DFT results

| Formula | Space group | Method | Enthalpy of formation [eV per atom] |
|---|---|---|---|
| Mg2Zn3Se2Te3 | R3m | GGA-PBEsol | -0.66 |
| monoclinic Nb3TeIBr3Cl3 | Cm | r2SCAN+rVV10 | -1.18 |